Experimentally, PbTiO3 (P4mm) has a density of 7.95 g/cm³ (tetragonal, single crystal, 293 K). With r²SCAN+rVV10, we obtain for tetragonal PbTiO3 (P4mm) a mass density of 7.95 g/cc, a decomposition energy (negative if stable) of -42 meV per atom and an E_coh of 5.90 eV atom⁻¹.
With DFT-r2SCAN, we obtain for YBi2O4Cl (P4/mmm, No. 123) an E_form of -2.23 eV atom⁻¹.
Calculations on TaNbC2 (P-6m2, No. 187) with DFT-PBEsol yield a lowest zone-centre optic mode frequency (negative when imaginary) of 214.1 cm-1.
With r²SCAN+rVV10, we obtain for Nb2PTe2 (R-3m, No. 166) a mass density of 6.82 g/cc, a decomposition energy (negative if stable) of 38 meV per atom, an E_coh of 5.16 eV atom⁻¹ and a DOS at E_F of 0.41 per eV per atom.
Experimentally, Fe2Mo3O12 (P21/c) has an ordered moment of 4.34 μB (for Fe, neutron diffraction). With r²SCAN+U, we obtain for Fe2Mo3O12 (R32) a largest atomic magnetic moment of 4.02 Bohr magnetons, a saturation magnetic polarisation J_s of 0.00 T and a lowest energy among non-FM spin configurations, referenced to FM of -10 meV per magnetic atom.
Calculations on Y2ScIn3 (P-3m1) with DFT-PBE yield a decomposition energy (negative if stable) of 22 meV per atom.
Calculations on Mo4CrB14 (R-3m) with DFT-PBE yield a mass density of 6.12 g/cc, a decomposition energy (negative if stable) of 58 meV per atom, an E_coh of 6.46 eV atom⁻¹ and a DOS at E_F of 0.34 per eV per atom.
With DFT-r2SCAN, we obtain for a neutral Sb-on-Bi antisite (site 1 of 3) in a sheet of Bi3SbTe6 (20-atom cell, from the pure elements) (remark: doubtful: it includes the strain energy of another functional's geometry) a defect formation energy of 0.39 eV.
Calculations on a (10-10) slab of 1T-PtTe2 (14.0 Å film) with AM05 yield a surface formation energy of 0.68 J/m2.
With PBE+D3(BJ), we obtain for WMo3S6Se2 (P-6m2, No. 187) (+2.25% uniaxial strain along [11-20]) a calculated E_gap of 0.63 eV.
With DFT-r2SCAN, we obtain for ZnNi(CN)2 (R3m) (remark: the magnetic order is undecided) a largest atomic magnetic moment of 0.77 Bohr magnetons, a saturation magnetic polarisation J_s of 0.17 T, an absolute spin polarisation at the Fermi level of 17 % and a lowest energy among non-FM spin configurations, referenced to FM of 0.0 meV per magnetic atom.
With r²SCAN+rVV10, we obtain for Tl3Ag2SbTe4 (C2/m, No. 12) a static relative permittivity of 62.9.
With DFT-PBEsol, we obtain for CaCuH3 (Pm-3m, No. 221) an E_form of -0.38 eV atom⁻¹.
Calculations on Na5VO4(SO4) (Pc, No. 7) with DFT-r2SCAN yield an electronic contribution to the dielectric constant from r2SCAN of 2.28.
With DFT-PBEsol, we obtain for BaCu4Se3 (Cmcm, No. 63) an E_form of -0.58 eV atom⁻¹.
Calculations on ScTiFe3Si (P63mc) with DFT-r2SCAN yield a net spin moment of 0.69 Bohr magnetons per atom.
Calculations on Zr6ZnBi2 (P-62m, No. 189) with DFT-r2SCAN yield an electrical resistivity at 300 K of 43.7 μΩ cm.
Calculations on Na4SnO3 (P-1) with DFT-r2SCAN yield a mass density of 3.14 g/cc and a decomposition energy (negative if stable) of 45 meV per atom.
With DFT-r2SCAN, we obtain for Be4ZrN4 (P2/m) an E_form of -1.22 eV atom⁻¹.
With DFT-r2SCAN, we obtain for tetragonal BaNi2As2 (I4/mmm, No. 139) a solar absorption efficiency of a flat surface of 49 %, a localised surface plasmon Q factor (−ε_1/ε_2) for 555 nm light of 0.00, a reflectivity at 555 nm of 33 %, a reflectance contrast between polarisations at 555 nm of 30 points and a second-highest principal plasma energy divided by the highest of 1.
As measured, PdCl2 (phase not stated) has a formation enthalpy of -199 kJ/mol (298 K). Calculations on PdCl2 (C2/c) with r²SCAN+rVV10 yield an E_form of -0.68 eV atom⁻¹.
Calculations on MoRe2B2 (P4/mbm, No. 127) with DFT-r2SCAN yield a cell volume per atom of 11.1 Å^3/atom.
Calculations on LiV3O6 (P1, No. 1) with r²SCAN+U yield a net spin moment of 0.40 Bohr magnetons per atom.
Calculations on KBrO3 (R3m, No. 160) with DFT-r2SCAN yield an electronic contribution to the dielectric constant from r2SCAN of 2.80.
With anisotropic Eliashberg theory in PBEsol, we obtain for YAgSb2 (P4/nmm, No. 129) a critical temperature within the anisotropic Migdal–Eliashberg formalism of 0.1 K.
Calculations on Mg4TlAg3 (Im-3m) with DFT-r2SCAN yield a cell volume per atom of 19.1 Å^3/atom.
Calculations on scacchite (MnCl2) (R-3m, No. 166) with r²SCAN+U+rVV10 fit to orders, mean field yield a mean-field T_N from exchange constants fitted to magnetic orderings of 13 K.
Calculations on Be2(PO4)F (P21, No. 4) with DFT-r2SCAN yield an E_form of -2.85 eV atom⁻¹.
Calculations on Ho3MgC (Pm-3m, No. 221) with DFT-r2SCAN yield a mass density of 7.33 g/cc and a DOS at E_F of 0.38 per eV per atom.
With DFT-PBE, we obtain for half-Heusler HfIrBi a mass density of 14.26 g/cc, a decomposition energy (negative if stable) of 55 meV per atom, an E_coh of 6.00 eV atom⁻¹ and a DOS at E_F of 0.02 per eV per atom.
With DFT-r2SCAN, we obtain for TaNbN2 (Imm2, No. 44) an E_form of -1.32 eV atom⁻¹.
With DFT-PBE, we obtain for HfZrCSi (P4/mmm) a cell volume per atom of 16.2 Å^3/atom.